Computed values

GFN1-xTB (tight binding) run on α-Sn finished: conventional cell volume (8 atoms) = 275.4 Å³
PBEsol run on LaB6 (Pm-3m, cubic) finished: conventional cell volume = 70.44 Å³, number of formula units Z = 1
r2SCAN run on AlKTe2 (I-42d, tetragonal) finished: conventional cell volume = 581.8 Å³, number of atoms in the cell = 16
LDA run on Ga2Zr5C3 (R-3m, rhombohedral) finished: conventional cell volume (hexagonal axes, 30 atoms) = 464.5 Å³, volume per atom = 15.48 Å³
PBE run on fcc Sc finished: conventional cell volume (4 atoms) = 98.91 Å³
r2SCAN run on Fe4Ce2SiP3 (P4mm, tetragonal) finished: conventional cell volume (Z = 1) = 149.3 Å³
PBEsol run on CdHg2Se2Te (Cmc21) finished: conventional cell volume = 731.2 Å³, number of formula units Z = 4
r2SCAN run on o-RuZrP finished: conventional cell volume = 183.1 Å³, number of atoms in the cell = 12
SevenNet-0 (machine-learned potential) run on SnZrY (P4/nmm, tetragonal) finished: conventional cell volume = 159.0 Å³, number of atoms in the cell = 6, volume per atom = 26.49 Å³
LDA run on HfPbRb2Se4 (P2/m, monoclinic) finished: conventional cell volume = 229.3 Å³, number of atoms in the cell = 8
r2SCAN+D4 run on B2 RhAl (Pm-3m) finished: conventional cell volume (Z = 1) = 26.14 Å³
PBE run on TiLaO2S (P4/mmm, tetragonal) finished: conventional cell volume = 76.73 Å³, number of formula units Z = 1
r2SCAN run on Sn2LiCsS5 (P1, triclinic) finished: conventional cell volume = 522.9 Å³, number of formula units Z = 2, volume per atom = 29.05 Å³
PBE run on IrW (Pm-3m, cubic) finished: conventional cell volume = 31.33 Å³, number of atoms in the cell = 2, volume per atom = 15.67 Å³
r2SCAN+rVV10 run on CrThO10I2 (P2_12_12_1, orthorhombic) finished: conventional cell volume = 814.2 Å³, number of atoms in the cell = 56
r2SCAN+rVV10 run on MoFeGe (F-43m) finished: conventional cell volume = 172.6 Å³, number of atoms in the cell = 12